DFT results

Mn2Cu3Au4 in C2/m was studied in r2SCAN, where its Mn-site μ_spin magnitude (incl. SOC) equals 4.13 μB and its net spin moment μ_S from a spin-orbit calculation equals 8.65 μB per formula unit.
Within r2SCAN+rVV10 shifted to the HSE06 gap, C₆H₈NNaO₅ in Ima2, #46 is found to have a calculated absorption onset relative to the band gap of 0.10 eV, an absorption threshold for vertical transitions at α = 10 μm⁻¹ of 3.10 eV, a direct-transition absorption coefficient α(589 nm) of 0.00 per μm and an ideal PCE at 0.5 μm absorber thickness (direct transitions only) of 5.5 %.
Within r2SCAN+rVV10, a TaN (101̄0) [P6̄m2]/RbF (100) stack (remark: this method failed a lab check: work of separation) is found to have a work of separation of 0.374 J/m².
La₆Mg₂₃Sb (1 0 0) in Fm3̄m, #225 (terminated by La₄Mg₃Sb over 4 Mg) was studied in r2SCAN, where its work function equals 3.18 eV.